Calculated properties

Zn3PbBa2O6 in No. 5 was studied in MACE-MPA-0 (machine-learned potential), where its conventional cell volume (24 atoms) equals 412.0 Å³ and its volume per atom equals 17.17 Å³.
Within GGA-PBEsol, Cd2MgC3N6 in No. 12 is found to have a volume of the conventional unit cell (Z = 2) of 295.5 Å³.
ZnOHF in No. 4 was studied in r2SCAN meta-GGA, where its unit cell volume equals 159.8 Å³ and its number of atoms in the cell equals 16.
NbScGe in No. 129 was studied in GGA-PBEsol, where its unit cell volume (Z = 2) equals 110.8 Å³.
Within PET-OMat-S+D3(BJ) (machine-learned potential), Al3LuLa2O9 in No. 65 is found to have a volume of the unit cell of 314.0 Å³ and a number of atoms in the cell of 30.
Within r2SCAN+U, Co3Cs2F8 in No. 12 is found to have a unit-cell volume of 462.0 Å³ and a number of atoms in the cell of 26.
Within BEEF-vdW, BiGa2SbS4 in No. 3 is found to have a unit cell volume of 184.5 Å³ and a number of atoms in the cell of 8.
Mn3CrTa4 in No. 123 was studied in PET-OMat-S (machine-learned potential), where its unit cell volume equals 115.8 Å³ and its number of formula units Z equals 1.
Sn2PbMgTe4 in No. 10 was studied in GGA-PBEsol, where its conventional cell volume equals 244.2 Å³, its number of formula units Z equals 1 and its volume per atom equals 30.52 Å³.
hexagonal VB2 was studied in AM05, where its unit cell volume equals 22.92 Å³ and its number of atoms in the cell equals 3.
zincblende BeSe was studied in OFR2, where its cell volume (Z = 4) equals 136.9 Å³.
TiBi2O5 in No. 36 was studied in HSE06 hybrid DFT, where its unit cell volume (32 atoms) equals 512.6 Å³.
Within r2SCAN+U, Fe2Al9Si4O24 in C2/m is found to have a volume of the conventional unit cell (78 atoms) of 731.6 Å³ and a volume per atom of 9.380 Å³.
Within r2SCAN+rVV10, Ra3SbO in Pm-3m is found to have a volume of the conventional unit cell of 170.9 Å³ and a number of atoms in the cell of 5.
VCsTe2 in No. 15 was studied in r2SCAN meta-GGA, where its cell volume V equals 663.9 Å³, its number of atoms in the cell equals 16 and its volume per atom equals 41.49 Å³.
AlBaF6 in No. 225 was studied in WC, where its unit cell volume equals 677.1 Å³, its number of atoms in the cell equals 32 and its volume per atom equals 21.16 Å³.
Fe3SbAs2O12 in No. 14 was studied in r2SCAN+U, where its unit cell volume equals 368.6 Å³ and its number of formula units Z equals 2.
Within rev-vdW-DF2, WSbBr in P-6m2 is found to have a cell volume V of 133.1 Å³ and a number of formula units Z of 2.
YInCO in R-3m was studied in MACE-MPA-0 (machine-learned potential), where its cell volume (hexagonal axes, Z = 6) equals 392.4 Å³.
Na6GeS in No. 187 was studied in GGA-PBEsol, where its unit-cell volume equals 201.8 Å³ and its number of formula units Z equals 1.
MnIn3P3Se in R3m was studied in r2SCAN meta-GGA, where its unit-cell volume (hexagonal axes) equals 615.4 Å³, its number of atoms in the cell equals 24 and its volume per atom equals 25.64 Å³.
Within GGA-PBEsol, B4P2AsSb in No. 160 is found to have a unit-cell volume (hexagonal axes) of 325.1 Å³ and a number of formula units Z of 3.
Zr5Ge3 in P63/mcm was studied in PBE+D3, where its volume of the conventional unit cell (16 atoms) equals 308.8 Å³.
Within r2SCAN meta-GGA, BaZnGa in Cmce is found to have a cell volume V (24 atoms) of 688.1 Å³.